DFT results

P-type carriers in triclinic C8H8O4Zn [P-1] was studied in r2SCAN + spin-orbit coupling (remark: The holes are so heavy that they may hop rather than move in bands, which the calculation assumes), where its max. power factor/τ (T = 300 K) equals 5.4 ×10¹⁰ W/(m K² s), its max. power factor/τ (T = 600 K) equals 5.5 ×10¹⁰ W/(m K² s) and its max. power factor/τ (T = 900 K) equals 4.7 ×10¹⁰ W/(m K² s).
Electron carriers in tetragonal ammonium tetrafluorogallate [I4/mcm] was studied in r2SCAN + spin-orbit coupling, where its max. power factor/τ (T = 300 K) equals 3.0 ×10¹⁰ W/(m K² s), its max. power factor/τ (T = 600 K) equals 8.4 ×10¹⁰ W/(m K² s) and its max. power factor/τ (T = 900 K) equals 15 ×10¹⁰ W/(m K² s).